Ga2TeS4 [#87], N replacing S (N_{S}) by r2SCAN+rVV10 with HSE06 band edges (remark: further charges may be stable) -> emission bandwidth at 300 K for electron capture by a center of charge 0 0.38 eV
AuTeI [P21/c], electrons by r2SCAN + SOC (remark: The undoped crystal's own electrons and holes change the coefficient by 10 μV/K or more up to 10¹⁹ per cm³ at 900 K, and the second set's often at heavier doping and lower temperature too. Those values hang on the gap, and on giving electrons and holes the same relaxation time. r2SCAN usually makes a gap too narrow. HSE06 gives these bands a gap of 1.15 eV) -> thermoelectric power (TEP) at 300 K with doping of 1e+18 per cubic centimetre -613 μV K⁻¹, thermoelectric power (TEP) at 300 K with doping of 1e+19 per cubic centimetre -416 μV K⁻¹, thermoelectric power (TEP) at 300 K with doping of 1e+20 per cubic centimetre -230 μV K⁻¹, thermoelectric power (TEP) at 300 K with doping of 1e+21 per cubic centimetre -71 μV K⁻¹
Y3InN [Pm-3m] by DFT-r2SCAN -> min. optical phonon freq. at Γ (imag. as negative) 113.5 1/cm
TaTi2C [#194], at 15 gigapascals by PBEsol+DMFT -> largest long-lived d-shell local moment in the paramagnetic state 0.096 Bohr magnetons, largest instantaneous d-shell magnetic moment 1.549 Bohr magnetons, quasiparticle mass renormalization 1.071
Sr6BaNa2Si2S7 [#11] by r2SCANh -> calculated band gap 2.37 eV
WNiBe [Pnma], (001) surface, no spin by DFT-r2SCAN -> specific surface energy 3.52 J/m2
BaNa4As2 [#166], (10-10) biaxial strain, ε = +3% by SevenNet-0 (machine-learned potential) -> E_strain 4.901 meV per atom, ⟨σ_∥⟩ (tension positive) 0.921 GPa
K3ScB2O6 [#164] by DFT-r2SCAN -> energy above the ground-state hull 0.0 meV per atom, cohesive energy (E_coh) 5.67 eV/atom, crystal density 2.79 g cm⁻³
8H-BaMnO3 [P63/mmc] by DFT-HSE06 -> high-frequency dielectric constant 5.04, optical refractive index 2.25, birefringence δ 0.377, R (below E_g) 0.147, electronic dipole polarizability 9.01 Å³ per formula unit
SrLaRh4 [F-43m] by DFT-r2SCAN -> C_abs/V of a small sphere in water (400–700 nm) 17 μm²/μm³, C_abs/V of a small sphere in water (700–1350 nm) 3.2 μm²/μm³
Sn2ZrS5Se [#156], (0001) biaxial strain, ε = +1.6% by rVV10 -> min. optical phonon freq. at Γ (imag. as negative) 22.04 1/cm
Cs2SiH5F [#107] by r2SCAN shifted to the HSE06 gap -> optical absorption edge at 1 μm⁻¹ (direct transitions only) 4.98 eV, calculated optical absorption onset relative to E_g 0.98 eV, optical absorption edge at 10 μm⁻¹ (direct transitions only) 5.19 eV, coefficient of direct absorption for 589 nm light 0.00 per μm, maximum theoretical PV efficiency for a 0.5-micrometer-thick absorber (direct absorption only) 0.0 %